Calculated properties

Formula  Space group  Functional  Remark  Net magnetic moment [μB per formula unit]
hexagonal BeF2 (beryllium fluoride)  P6_3mc  r2SCAN+rVV10  -  0.00
tetragonal B4ReTa5  P4/m  PBE  -  0.00
trigonal F6Ni2Pb  P-31m  r2SCAN+rVV10  other calculations of this phase find no net moment  4.00
monoclinic AgAs2Au2Cs3  C2/m  r2SCAN+rVV10  -  0.00
monoclinic N8Ru3Sr8  C2/m  r²SCAN  -  0.00
BaMn3Co8Si3P2  P4/mmm  r²SCAN  -  0.00
tetragonal Fe2Ni9Pt  P4/mmm  r²SCAN  another spin order may be lower  12.97
Ba2CoP2O8  C2/m  PBE+U  -  0.00
CuWNO6  P1  r2SCAN+rVV10  -  0.00
wurtzite CdO  P63mc  r²SCAN  -  0.00
monoclinic CoPt6Rh2Sc3  C2/m  HSE06  another spin order may be lower  3.37
hexagonal InNb3O6  P-62m  r2SCAN+rVV10  -  0.00